Computed values

CuPt-ordered InAs$_{0.5}$P$_{0.5}$, point defect Fe$_{\mathrm{In}}$, 3a site at (0, 0, 0.5)
functional: HSE
transition level above valence band (0/-1): 0.29 eV
transition level below conduction band (0/-1): 0.54 eV

ZnAs$_2$O$_4$ [No. 14], point defect V$_{\mathrm{O}}$, 4e (0.5, 0.24, 0.69)
functional: DD-RSH-CAM
transition level above valence band (+2/0): 2.92 eV
transition level below conduction band (+2/0): 3.09 eV
transition level above valence band (0/-2): 4.72 eV
transition level below conduction band (0/-2): 1.29 eV

BaMg$_5$Bi$_4$ [No. 164], point defect C$_{\mathrm{Bi}}$, Wyckoff position 2d (1/3, 2/3, 0.4)
functional: r²SCAN+rVV10 with HSE06 band edges
transition level above valence band (0/-1): 0.01 eV
transition level below conduction band (0/-1): 0.58 eV

orthorhombic BaGe$_2$, point defect V$_{\mathrm{Ge}}$, 4c site (0.42, 0.25, 0.59)
functional: DD-RSH-CAM
transition level above valence band (+2/+1): 0.14 eV
transition level below conduction band (+2/+1): 0.83 eV
transition level above valence band (+1/0): 0.43 eV
transition level below conduction band (+1/0): 0.54 eV
transition level above valence band (0/-1): 0.87 eV
transition level below conduction band (0/-1): 0.10 eV

MgGa2SiN4 [I-42m], Mg on Ga's site
functional: DD-RSH-CAM
transition level above valence band (0/-1): 1.07 eV
transition level below conduction band (0/-1): 3.76 eV

β-Ga$_2$O$_3$ [No. 12], nearest-neighbor C$_{\mathrm{O}}$–Ti$_{\mathrm{Ga}}$ pair
functional: HSE
remark: the host may rearrange around C_O–Ti_Ga(+5); C_O–Ti_Ga(+5) may not be converged
transition level above valence band (+5/+3): 1.75 eV
transition level below conduction band (+5/+3): 2.44 eV

1:2 ordered perovskite Ba$_3$MgTa$_2$O$_9$, point defect Fe$_{\mathrm{Mg}}$
functional: r²SCAN with HSE06 band edges
remark: further charges may be stable
transition level above valence band (+3/+1): 1.10 eV
transition level below conduction band (+3/+1): 3.75 eV
transition level above valence band (+1/0): 3.06 eV
transition level below conduction band (+1/0): 1.80 eV
transition level above valence band (0/-1): 4.42 eV

SrCuSbOSe$_2$ [No. 11], point defect N$_{\mathrm{O}}$
functional: DD-RSH-CAM
transition level above valence band (0/-1): 0.06 eV
transition level below conduction band (0/-1): 2.06 eV

clinoenstatite (MgSiO3) [P21/c], Li on Mg's site, site 4e at 0.24 0.01 0.46
functional: HSE
remark: further charges may be stable
transition level above valence band (+1/0): 0.37 eV
transition level below conduction band (+1/0): 6.37 eV
transition level above valence band (0/-1): 1.05 eV
transition level below conduction band (0/-1): 5.69 eV

CuScHfS$_4$ [No. 74], point defect V$_{\mathrm{S}}$, 8i site at (0.24, 0.25, 0.01)
functional: DD-RSH-CAM
remark: further charges may be stable
transition level above valence band (+2/+1): 1.17 eV
transition level below conduction band (+2/+1): 0.03 eV
transition level above valence band (+1/0): 1.20 eV
transition level below conduction band (+1/0): 0.00 eV

Mg$_4$SnSe$_6$ [No. 9], point defect Mg$_{\mathrm{Sn}}$
functional: r²SCAN+rVV10 with HSE06 band edges
remark: further charges may be stable
transition level above valence band (-1/-2): 1.57 eV
transition level below conduction band (-1/-2): 1.11 eV

ordered Hf$_{0.5}$Zr$_{0.5}$O$_2$ [No. 2], point defect Al$_{\mathrm{Hf}}$
functional: HSE
transition level above valence band (+1/-1): 1.21 eV
transition level below conduction band (+1/-1): 4.22 eV

β-Si$_3$N$_4$, nearest-neighbor C$_{\mathrm{N}}$–C$_{\mathrm{N}}$ pair
functional: r²SCAN
transition level above valence band (0/-2): 2.68 eV

Ag$_2$SeO$_3$ [No. 14], point defect F$_{\mathrm{O}}$, 4e (0.31, 0.22, 0.81)
functional: HSE
transition level above valence band (+1/-1): 2.27 eV
transition level below conduction band (+1/-1): 1.08 eV

trirutile ZnSb$_2$O$_6$, point defect W$_{\mathrm{Sb}}$
functional: HSE
remark: further charges may be stable
transition level above valence band (+1/0): 2.73 eV
transition level below conduction band (+1/0): 0.04 eV

SrZn2(AsO4)2 [P21/c], F on O's site, site 4e at 0.42 0.21 0.57
functional: HSE
transition level above valence band (+1/-1): 3.40 eV
transition level below conduction band (+1/-1): 1.68 eV